DFT results

In3Al2P5 (R3m) | PET-OMat-S (machine-learned potential) | unit cell volume (hexagonal axes): 722.4 Å³ | number of formula units Z: 3
CsSmCdTe3 (Cmcm) | r²SCAN+rVV10 | volume of the conventional unit cell: 908.6 Å³ | number of atoms in the cell: 24 | volume per atom: 37.86 Å³
Fe$_6$CoCr (I4/mmm) | r²SCAN (remark: doubtful) | unit-cell volume: 188.8 Å³ | number of atoms in the cell: 16 | volume per atom: 11.80 Å³
AlTh$_2$ (I4/mcm) | r²SCAN+rVV10 | volume of the unit cell: 334.2 Å³ | number of atoms in the cell: 12